First-principles data

Formula  Symmetry  Theory  Result
RuNi2Cd  Fm-3m  DFT (PBE)  cell volume V (Z = 4) 222.1 Å³
Ru2CuAl  P4/mmm  r2SCAN-L  conventional cell volume 52.37 Å³; number of atoms in the cell 4